First-principles data

r2SCAN+U gives monoclinic CuCo2O4 in P21/c a shear modulus of 108 GPa and a Young's modulus of 272 GPa.